Calculated properties

| compound | space group | case | functional | result |
|---|---|---|---|---|
| B2 IrAl | - | +1.5% (110) biaxial strain | PBEsol | density of states within about 0.2 eV of the Fermi level 0.311 states/eV per atom; energy relative to the unstrained cell 7.813 meV/atom; mean in-plane stress, positive in tension 5.992 GPa |
| monoclinic LaVO₃ | - | - | r²SCAN+U | elastic constant (C11) 316 GPa; elastic constant (C12) 136 GPa |
| Ca₂RuSn₃ | No. 194 | - | r2SCAN | reflectance (450 nm) 55 %; reflectance (550 nm) 59 %; reflectance (633 nm) 58 %; reflectance (650 nm) 59 % |
| LaMgB₃O₇ | No. 67 | n-type carriers | r²SCAN with spin–orbit coupling | highest power factor over relaxation time (300 K) 14 ×10¹⁰ W/(m K² s); highest power factor over relaxation time (600 K) 14 ×10¹⁰ W/(m K² s); highest power factor over relaxation time (900 K) 12 ×10¹⁰ W/(m K² s) |
| BaNiZnGe2 | F222 | - | r2SCAN | calculated band gap 0.00 eV |
| TiSn₃O₈ | No. 71 | - | r2SCAN | compliances at 0 K (S11) 3.00 1/TPa; compliances at 0 K (S22) 2.70 1/TPa; compliances at 0 K (S33) 2.78 1/TPa; compliances at 0 K (S12) -1.04 1/TPa; compliances at 0 K (S13) -1.05 1/TPa; compliances at 0 K (S23) 0.30 1/TPa |
| BaCeP2 | R-3m | - | r²SCAN+rVV10 | field gradient Vzz (Ba) -8.26 ×10²¹ V/m²; field gradient's asymmetry (Ba) 0.00; quadrupole coupling size (Ba) 47.1 MHz; highest NQR line (Ba) 23.6 MHz; field gradient Vzz (Ce) 6.63 ×10²¹ V/m²; field gradient's asymmetry (Ce) 0.00 |
| Sr₂RhCu₃ | No. 69 | - | r2SCAN | colour CIELAB (L*) 74; colour CIELAB (a*) 3; colour CIELAB (b*) -4; colour CIELAB (C*) 5 |